1. Sr3MgGeN4 in Pnna, at 300 K: r²SCAN lattice thermal conductivity 3.7 W/(m K), isotopically pure lattice thermal conductivity 3.8 W/(m K), lattice thermal conductivity in 100 nm grains 2.6 W/(m K), lattice thermal diffusivity 1.8 mm²/s, isochoric heat capacity 2.06 MJ/(m³ K), heat capacity weighted anharmonic linewidth percent of frequency 1.9
2. rhombohedral LaGaO3 in R-3c, at a temperature of 300 K: r²SCAN lattice thermal conductivity 3.4 W/(m K), isotopically pure lattice thermal conductivity 3.4 W/(m K), lattice thermal conductivity in 100 nm grains 3.1 W/(m K), lattice thermal diffusivity 1.2 mm²/s, isochoric heat capacity 2.84 MJ/(m³ K), heat capacity weighted anharmonic linewidth percent of frequency 3.8
3. HgBeS2 in I-42d, at a temperature of 600 K: r²SCAN lattice thermal conductivity (a) 1.1 W/(m K), lattice thermal conductivity (b) 1.1 W/(m K), lattice thermal conductivity (c) 1.0 W/(m K)
4. johachidolite CaAlB3O7, at a temperature of 600 K: r²SCAN lattice thermal conductivity (a) 5.1 W/(m K), lattice thermal conductivity (b) 6.4 W/(m K), lattice thermal conductivity (c) 5.2 W/(m K)
5. Ca2Mo3O8 in P-1, at a temperature of 300 K: r²SCAN+U lattice thermal conductivity (a) 7.2 W/(m K), lattice thermal conductivity (b) 10 W/(m K), lattice thermal conductivity (c) 6.5 W/(m K)
6. TaAs in I4_1md, at a temperature of 600 K: r²SCAN (remark: metallic, and in good metals electrons carry most of the heat; the lattice part leaves out scattering by electrons, so may be too high) lattice thermal conductivity (a) 18 W/(m K), lattice thermal conductivity (b) 18 W/(m K), lattice thermal conductivity (c) 12 W/(m K)
7. TbCl2F in C2/c, at a temperature of 300 K: r²SCAN lattice thermal conductivity 2.4 W/(m K), isotopically pure lattice thermal conductivity 2.4 W/(m K), lattice thermal conductivity in 100 nm grains 2.0 W/(m K), lattice thermal diffusivity 1.3 mm²/s, isochoric heat capacity 1.84 MJ/(m³ K), heat capacity weighted anharmonic linewidth percent of frequency 2.9
8. chalcopyrite Ga0.5Al0.5P, at a temperature of 600 K: r²SCAN lattice thermal conductivity 20 W/(m K), isotopically pure lattice thermal conductivity 20 W/(m K), lattice thermal conductivity in 100 nm grains 7.2 W/(m K), lattice thermal diffusivity 10 mm²/s, isochoric heat capacity 1.94 MJ/(m³ K), heat capacity weighted anharmonic linewidth percent of frequency 1.1